Calculations on tetragonal ZnAlGeN3 (space group I-42d, #122) with r²SCAN yield a volume of the unit cell of 528.0 Å³ and a number of atoms in the cell of 48.
Calculations on orthorhombic V5B6 (space group Cmmm, #65) with r²SCAN yield a volume of the unit cell of 189.9 Å³ and a number of atoms in the cell of 22.
With MACE-MPA-0+D3(BJ) (machine-learned potential), we obtain for tetragonal Ca3BeN2O (space group P4/mmm, #123) a volume of the unit cell of 98.79 Å³, a number of formula units Z of 1 and a volume per atom of 14.11 Å³.
Calculations on rhombohedral Ca4Zn2Al (space group R-3m, #166) with PET-MAD-S 1.6 (machine-learned potential) yield a volume of the unit cell (hexagonal axes) of 592.6 Å³ and a number of atoms in the cell of 21.
With PBEsol, we obtain for tetragonal TiMn2P2 (space group I4/mmm, #139) a volume of the unit cell (Z = 2) of 122.9 Å³.
With MACE-MPA-0 (machine-learned potential), we obtain for monoclinic Pb5GeSe6 (space group C2/m, #12) a volume of the unit cell of 695.1 Å³, a number of formula units Z of 2 and a volume per atom of 28.96 Å³.
Calculations on hexagonal Li3P with PET-MAD-S 1.6 (machine-learned potential) yield a volume of the unit cell (Z = 2) of 117.7 Å³.
With PBE, we obtain for tetragonal Li2CaGeO4 (space group I-42m, #121) a volume of the unit cell of 180.5 Å³ and a number of atoms in the cell of 16.
With r²SCAN+U, we obtain for triclinic Tl2ZnNp3O12 (space group P-1, #2) a volume of the unit cell of 319.5 Å³, a number of atoms in the cell of 18 and a volume per atom of 17.75 Å³.
With r²SCAN, we obtain for monoclinic AlGa7As4Sb4 (space group Pm, #6) a volume of the unit cell (16 atoms) of 412.9 Å³.
Calculations on trigonal Pt2In3 (space group P-3m1, #164) with PBEsol yield a volume of the unit cell (5 atoms) of 98.71 Å³.
With PBEsol, we obtain for monoclinic Sc2FeAlO6 (space group C2/m, #12) a volume of the unit cell (20 atoms) of 202.6 Å³ and a volume per atom of 10.13 Å³.
With PBE, we obtain for orthorhombic MnCo2Ni (space group Pmma, #51) a volume of the unit cell of 88.05 Å³ and a number of formula units Z of 2.
With MACE-MPA-0 (machine-learned potential), we obtain for tetragonal CdPb4Se5 (space group I4/mmm, #139) a volume of the unit cell of 580.8 Å³, a number of formula units Z of 2 and a volume per atom of 29.04 Å³.
With PET-OMat-S (machine-learned potential), we obtain for orthorhombic In2GaAl2Sb5 (space group Imm2, #44) a volume of the unit cell of 651.2 Å³ and a number of formula units Z of 2.
Calculations on tetragonal NbRh2Co (space group P4/mmm, #123) with LDA yield a volume of the unit cell (Z = 1) of 52.68 Å³.
With PBE, we obtain for orthorhombic TmFeAl (space group Amm2, #38) a volume of the unit cell of 420.5 Å³ and a number of atoms in the cell of 24.
Calculations on monoclinic Sr2CaGeTe4 (space group P2/m, #10) with PET-OMat-S (machine-learned potential) yield a volume of the unit cell of 272.7 Å³ and a number of formula units Z of 1.
With PBE, we obtain for orthorhombic LiAgF2 (space group Pmn21, #31) a volume of the unit cell (Z = 2) of 108.8 Å³.
Calculations on tetragonal LaAg2AlPb (space group I41/amd, #141) with r²SCAN yield a volume of the unit cell of 948.5 Å³, a number of atoms in the cell of 40 and a volume per atom of 23.71 Å³.
With r²SCAN, we obtain for hexagonal Zr3Nb2Ge3B (space group P63/mcm, #193) a volume of the unit cell (18 atoms) of 302.2 Å³ and a volume per atom of 16.79 Å³.
Calculations on trigonal Mo3Ir2NiSi3 (space group P3m1, #156) with LDA yield a volume of the unit cell of 139.8 Å³, a number of atoms in the cell of 9 and a volume per atom of 15.53 Å³.
Calculations on SrPd2GaAl (space group I-4m2) with OFR2 yield a volume of the unit cell (Z = 2) of 198.0 Å³.
Calculations on tetragonal YAu2 (space group I4/mmm, #139) with PBEsol yield a volume of the unit cell of 121.2 Å³, a number of atoms in the cell of 6 and a volume per atom of 20.19 Å³.
With PET-OMat-S (machine-learned potential), we obtain for hexagonal CoPd (space group P-6m2, #187) a volume of the unit cell (2 atoms) of 26.74 Å³.
Calculations on orthorhombic MgCdTe2 (space group Pmn21, #31) with r²SCAN yield a volume of the unit cell (8 atoms) of 276.0 Å³.
Calculations on TiAg3 (space group Pmmn) with PET-MAD-S 1.6 (machine-learned potential) yield a volume of the unit cell (Z = 2) of 135.2 Å³.
With r²SCAN+U, we obtain for CdInNpBr6 (space group P-31c) a volume of the unit cell of 665.6 Å³ and a number of formula units Z of 2.
With r²SCAN, we obtain for tetragonal BaFeSi3 (space group I4mm, #107) a volume of the unit cell of 191.9 Å³ and a number of atoms in the cell of 10.
With SevenNet-l3i5 (machine-learned potential), we obtain for trigonal Cs2IrF6 (space group P-3m1, #164) a volume of the unit cell (9 atoms) of 180.0 Å³.
With PBEsol, we obtain for monoclinic MgCdZnSe2S (space group C2, #5) a volume of the unit cell of 583.1 Å³ and a number of formula units Z of 4.
Calculations on Zr2Rh (space group Pnma) with r²SCAN yield a volume of the unit cell (Z = 4) of 243.2 Å³.